First-principles data

Q: What does r²SCAN+rVV10 give for monoclinic FeCrTe4 (space group P2/m)?
A: The Drude plasma energy ħΩ_p is 2.81 eV, the root-mean-square Fermi velocity is 4.38 ×10⁵ m/s, the ρ·λ is 29.0 ×10⁻¹⁶ Ω m², the minimum plasma energy ħω_p is 1.96 eV, the maximum plasma frequency is 3.41 eV and the resistivity × MFP along the best axis is 19.9 ×10⁻¹⁶ Ω m².

Task: estimate the r2SCAN meta-GGA result for KPt(PO4)2 (space group P-3).
Answer: Fermi-level DOS projected onto Pt 5d orbitals (per eV per Pt atom) 0.66, Fermi-level DOS projected onto P 3p orbitals (per eV per P atom) 0.005 and Fermi-level DOS projected onto O 2p orbitals (per eV per O atom) 0.28

Q: What does HSE06 hybrid DFT give for Sc2SeTe2 (space group R-3m) (+2.25% shear strain between [1-100] and [11-20])?
A: The calculated smallest direct gap is 1.667 eV.

Task: estimate the r2SCAN meta-GGA result for trigonal FeCo5 (space group P-3m1).
Answer: (ρλ)_max (worst transport axis) 7.25 ×10⁻¹⁶ Ω m² and degree of transport spin polarisation 58 %